DFT results

SrTe₃ (space group P4̄2₁m, #113) by vdW-DF3-opt2 => cell volume V 256.3 Å³, number of formula units Z 2